Calculated properties

## Ga4N3As in R3m
GFN1-xTB (tight binding) results
unit cell volume (hexagonal axes, Z = 3): 374.3 Å³